First-principles data

Within HSE06 + spin-orbit coupling, an InPSb (12.5% Sb)/Hg0.0625Cd0.9375S0.5Te0.5 heterostructure grown on GaSb(110) (remark: this method failed a lab check: barrier for electrons) is found to have a CBO (Hg0.0625Cd0.9375S0.5Te0.5 relative to InP0.875Sb0.125) of 0.318 eV.

Within HSE06 + spin-orbit coupling, a SiGe (78.125% Ge)/Si heterostructure grown on Si0.75Ge0.25(001) is found to have a CBO (Si relative to Si0.21875Ge0.78125) of -0.443 eV, a VBO (Si0.21875Ge0.78125 relative to Si) of 0.694 eV, a calculated energy gap of Si0.21875Ge0.78125 of 0.710 eV and a calculated energy gap of Si of 0.961 eV.

an AlAsSb (62.5% Sb)/In0.1875Al0.8125As0.4375Sb0.5625 heterostructure grown on In0.8125Al0.1875As(001) was studied in HSE06 + spin-orbit coupling, where its CBO (In0.1875Al0.8125As0.4375Sb0.5625 relative to AlAs0.375Sb0.625) equals 0.089 eV, its VBO (AlAs0.375Sb0.625 relative to In0.1875Al0.8125As0.4375Sb0.5625) equals -0.031 eV, its calculated energy gap of AlAs0.375Sb0.625 equals 1.453 eV and its calculated energy gap of In0.1875Al0.8125As0.4375Sb0.5625 equals 1.512 eV.

Within HSE06 + spin-orbit coupling, In0.6875Ga0.3125As/In0.1875Ga0.8125As0.6875Sb0.3125 on InP(110) is found to have a CBO (In0.1875Ga0.8125As0.6875Sb0.3125 relative to In0.6875Ga0.3125As) of 0.270 eV, a VBO (In0.6875Ga0.3125As relative to In0.1875Ga0.8125As0.6875Sb0.3125) of -0.249 eV, a calculated energy gap of In0.6875Ga0.3125As of 0.500 eV and a calculated energy gap of In0.1875Ga0.8125As0.6875Sb0.3125 of 0.521 eV.

Within HSE06 + spin-orbit coupling, a Si/SiGe (28.125% Ge) heterostructure grown on Si0.75Ge0.25(001) is found to have a CBO (Si0.71875Ge0.28125 relative to Si) of 0.229 eV, a VBO (Si relative to Si0.71875Ge0.28125) of -0.175 eV, a calculated energy gap of Si of 0.961 eV and a calculated energy gap of Si0.71875Ge0.28125 of 1.016 eV.

InAs0.625Sb0.375/GaSb on GaSb(001) was studied in HSE06 + spin-orbit coupling (remark: a layer has next to no gap), where its CBO (GaSb relative to InAs0.625Sb0.375) equals 0.735 eV, its VBO (InAs0.625Sb0.375 relative to GaSb) equals -0.167 eV, its calculated energy gap of InAs0.625Sb0.375 equals 0.022 eV and its calculated energy gap of GaSb equals 0.589 eV.

Within HSE06 + spin-orbit coupling, a ZnMgS (43.75% Zn)/Zn0.5625Mg0.4375S0.5625Se0.4375 heterostructure grown on GaAs(001) is found to have a CBO (Zn0.5625Mg0.4375S0.5625Se0.4375 relative to Zn0.4375Mg0.5625S) of -0.147 eV, a VBO (Zn0.4375Mg0.5625S relative to Zn0.5625Mg0.4375S0.5625Se0.4375) of -0.459 eV, a calculated energy gap of Zn0.4375Mg0.5625S of 3.78 eV and a calculated energy gap of Zn0.5625Mg0.4375S0.5625Se0.4375 of 3.17 eV.

a La0.5Bi0.5Lu0.5Y0.5O3/BaZrO3 heterostructure grown on BaZrO3(001) was studied in a dielectric-dependent hybrid + spin-orbit coupling (remark: this method failed a lab check: barrier for electrons), where its CBO (BaZrO3 relative to La0.5Bi0.5Lu0.5Y0.5O3) equals 0.207 eV.

a β-(Al0.125Ga0.875)2O3/β-(Al0.625Ga0.375)2O3 heterostructure grown on β-Al1.5Ga0.5O3(010) was studied in a dielectric-dependent hybrid + spin-orbit coupling, where its CBO (β-(Al0.625Ga0.375)2O3 relative to β-(Al0.125Ga0.875)2O3) equals 1.148 eV, its calculated energy gap of β-(Al0.125Ga0.875)2O3 equals 5.528 eV and its calculated energy gap of β-(Al0.625Ga0.375)2O3 equals 6.810 eV.

a Hg0.1875Zn0.8125S0.9375Se0.0625/Zn0.5625Mg0.4375S0.625Te0.375 heterostructure grown on ZnSe(001) was studied in HSE06 + spin-orbit coupling, where its CBO (Zn0.5625Mg0.4375S0.625Te0.375 relative to Hg0.1875Zn0.8125S0.9375Se0.0625) equals 0.621 eV, its VBO (Hg0.1875Zn0.8125S0.9375Se0.0625 relative to Zn0.5625Mg0.4375S0.625Te0.375) equals -0.789 eV, its calculated energy gap of Hg0.1875Zn0.8125S0.9375Se0.0625 equals 2.268 eV and its calculated energy gap of Zn0.5625Mg0.4375S0.625Te0.375 equals 2.100 eV.

Within HSE06 + spin-orbit coupling, an InGaAs (87.5% In)/In0.8125Al0.1875As0.8125P0.1875 heterostructure grown on In0.875Al0.125As(001) is found to have a CBO (In0.8125Al0.1875As0.8125P0.1875 relative to In0.875Ga0.125As) of 0.328 eV, a VBO (In0.875Ga0.125As relative to In0.8125Al0.1875As0.8125P0.1875) of 0.144 eV, a calculated energy gap of In0.875Ga0.125As of 0.338 eV and a calculated energy gap of In0.8125Al0.1875As0.8125P0.1875 of 0.810 eV.

Within HSE06 + spin-orbit coupling, Zn0.125Mg0.875S/ZnS0.6875Se0.3125 on Zn0.5625Cd0.4375S(001) is found to have a CBO (ZnS0.6875Se0.3125 relative to Zn0.125Mg0.875S) of -0.346 eV, a VBO (Zn0.125Mg0.875S relative to ZnS0.6875Se0.3125) of -1.175 eV, a calculated energy gap of Zn0.125Mg0.875S of 4.296 eV and a calculated energy gap of ZnS0.6875Se0.3125 of 2.776 eV.